With r2SCAN, we obtain for Bi2NiO6 (space group P42/mnm) an E_f of -0.98 eV per atom.
With r2SCAN, we obtain for the (1-13) face of Sr6Nb2O11 (space group #1) a specific surface energy of 1.04 J/m².
With r2SCAN, we obtain for In6Bi (space group #148) a theoretical fundamental gap including spin–orbit effects of 0.00 eV.
With r2SCAN, we obtain for the (10-11) face of ZrAl8C7 (space group #166) (C-terminated, with Zr beneath) a work function φ of 4.96 eV.